Within DFT-r2SCAN, FeCo6 (I4/mmm, No. 139) is found to have a DOS at the Fermi level of 0.80 per eV per atom.